When PSeBr in R3m, #160 is calculated with PET-OMat-S+D3(BJ) (machine-learned potential), the lowest optical-branch frequency at the BZ center (negative for an imaginary mode) is 94.94 1/cm. When Ca2PdZn2 in C2/c is calculated with r²SCAN, the ħω_p (intraband, unscreened) is 3.58 eV, the lowest bare plasma energy over all polarisations is 3.26 eV, the lowest plasmon energy is 10.82 eV, the plasmonic figure of merit −ε′/ε″ at 633 nm is 1.3, the solar absorptance of an opaque sample is 30 % and the light transmittance τv of a 10 nm layer is 44 %. When amorphous 79ZnO-21HfO₂ (mol%) is calculated with r2SCAN+rVV10 (remark: a learned potential made the glass), the mass density (ρ) is 6.669 g/cc, the Young's modulus (Y) is 101.258 GPa, the average cation CN is 4.589, the mean bond length ⟨d⟩ is 2.018 Å and the formation energy E_f is -2.140 eV atom⁻¹. We ran PBE0-1/3 on YAl3N4 in R3m and found that its theoretical smallest direct gap is 5.313 eV. When the vanadium molybdenum germanide V₅MoGe₂ in P4̄m2, #115 (spin-orbit: if heavy) is calculated with linear response in r2SCAN, the electron-phonon coupling constant λ is 1.05. When intermetallic MgHf₂In in P4/mmm, #123 is calculated with r²SCAN, the principal component of the electric field gradient at the magnesium site is -1.80 ×10²¹ V/m², the asymmetry parameter of the electric field gradient at Mg is 0.00, the magnitude of the Mg quadrupole coupling constant is 8.65 MHz, the highest pure quadrupole resonance frequency of magnesium is 2.59 MHz, the principal component of the electric field gradient at the hafnium site is 14.8 ×10²¹ V/m² and the asymmetry parameter of the electric field gradient at Hf is 0.26. When the magnesium beryllium selenide MgBeSe₂ in Cm, #8 is calculated with HSE12s, the theoretical energy gap is 3.8 eV. When the barium cobalt zinc nitride Ba₂CoZnN in P4/mmm, #123 is calculated with vdW-DF3-opt2, the electronic density of states near the Fermi level (within about 0.4 eV) is 0.640 states/eV per atom. When VSbP in P1, #1 is calculated with r2SCAN+rVV10, the enthalpy of formation is -0.6 eV atom⁻¹. When Mn4PdS8 in C2/m is calculated with r²SCAN, the density of states at the Fermi level is 0.31 per eV per atom. We ran LDA on ordered Ba₀.₅Sr₀.₅PO₃ in Cm, #8 (remark: doubtful: it includes the strain energy of another functional's geometry) and found that its enthalpy of formation is -2.7 eV atom⁻¹. We ran r2SCAN+D3(BJ) on the beryllium zinc telluride BeZn₃Te₄ in I4̄2m, #121 (+2% biaxial strain in the (001) plane, other dimensions held) and found that its theoretical energy gap is 2.1 eV. We ran r²SCAN on intermetallic HfTiZnIn in P4mm, #99 and found that its magnitude of the Ti quadrupole coupling constant is 5.04 MHz, its highest pure quadrupole resonance frequency of titanium is 1.08 MHz, its principal component of the electric field gradient at the zinc site is -5.18 ×10²¹ V/m², its asymmetry parameter of the electric field gradient at Zn is 0.00, its magnitude of the Zn quadrupole coupling constant is 15.3 MHz and its highest pure quadrupole resonance frequency of zinc is 4.59 MHz. We ran r2SCAN shifted to the HSE06 gap on CdInF5 in C2/c and found that its refractive index extrapolated to infinite wavelength is 1.47, its clamped-ion dielectric permittivity ε(∞) is 2.17, its n at 589 nm is 1.48, its long-wavelength refractive-index anisotropy is 0.016, its birefringence at 589 nm is 0.017 and its νd is 66. We ran r2SCAN+rVV10 shifted to the HSE06 gap on C₃H₁₀BF₄N in P2₁/m, #11 and found that its direct absorption edge (α = 1 μm⁻¹) is 10.40 eV, its theoretical energy difference ΔE (absorption onset minus band gap) is 0.36 eV, its direct absorption edge (α = 10 μm⁻¹) is 10.87 eV, its α at 589 nm (direct transitions only) is 0.00 per μm and its η_max of an ideal 0.5 μm thick solar cell (direct transitions only) is 0.0 %. We ran r2SCAN+rVV10 on the trigonal Ag₂BaS₂(0001)/trigonal BaMg₂P₂(0001) interface and found that its W_sep is 1.59 J/m2, its closest atomic contact across the interface is 2.52 Å and its interfacial dipole energy is 0.417 eV.